When Ti₂AgN [Cmcm] is calculated with DFT-r2SCAN, the cell volume is 214.9 Å³ and the number of formula units Z is 4. We ran MACE-MPA-0 (machine-learned potential) on ZrSi₃O₈ [Immm] and found that its cell volume is 224.0 Å³, its number of atoms in the cell is 24 and its volume per atom is 9.335 Å³. When CuNi₄O₅ [I4/m] is calculated with r2SCAN+U, the cell volume (20 atoms) is 184.4 Å³. When Ti₃Mo₃Al₂ [R32] is calculated with PET-OMat-S (machine-learned potential), the cell volume (hexagonal axes, Z = 3) is 379.9 Å³.